Calculations on LiAuF4 (C2/c) with r2SCAN meta-GGA yield a computed smallest direct band-gap energy E_g,dir of 2.69 eV and a bandgap calculated with spin–orbit coupling (SOC) of 2.60 eV.
Calculations on O9Ra3Re2 (R-3m) with r2SCAN meta-GGA yield a bare plasma frequency ω_pl of 1.48 eV, a root-mean-square Fermi velocity of 2.37 ×10⁵ m/s, a product of resistivity and mean free path of 54.5 ×10⁻¹⁶ Ω m², a lowest Drude plasma frequency of 0.72 eV, an ω_p,max of 1.74 eV and a ρλ product along the best axis of 40.1 ×10⁻¹⁶ Ω m².